DFT results

RuI2Br (Amm2) by r2SCAN+rVV10 -> plasma frequency ω_p 0.30 eV, √⟨v_F²⟩ 1.14 ×10⁵ m/s, interconnect figure of merit ρλ 716 ×10⁻¹⁶ Ω m², lowest plasma frequency ω_p 0.29 eV, largest intraband plasma frequency 0.32 eV, ρλ product along the best axis 655 ×10⁻¹⁶ Ω m²
MgCuIn (F-43m) by LDA -> lowest Γ-point phonon frequency excluding acoustic modes (imaginary reported as negative) 159.8 cm⁻¹
Ca3Ti5O12 (C2/c) by r2SCAN+U -> distance between the nearest titanium and oxygen atoms 1.81 Å, distance between the nearest calcium and oxygen atoms 2.41 Å
CdBeSe2 (Pna2_1), native selenium interstitial by r2SCAN with HSE06 band edges -> (2+/+) thermodynamic transition level above the valence band edge 0.28 eV, (2+/+) thermodynamic transition level below the conduction band edge 2.53 eV, (+/0) thermodynamic transition level above the valence band edge 0.52 eV, (+/0) thermodynamic transition level below the conduction band edge 2.29 eV, (0/2-) thermodynamic transition level above the valence band edge 2.67 eV, (0/2-) thermodynamic transition level below the conduction band edge 0.15 eV